DFT results

Compound, Symmetry, Theory, Energy above the convex hull [meV per atom], Atomisation energy per atom [eV atom⁻¹], Total density of states (TDOS) at EF [per eV per atom], γ_bare [mJ/(mol K²)], ρ_calc [g cm⁻³], ΔEf with SOC [eV atom⁻¹]
La2PtP, R-3m, r2SCAN+rVV10, 122, 5.94, 0.73, 6.92, 7.72, -1.375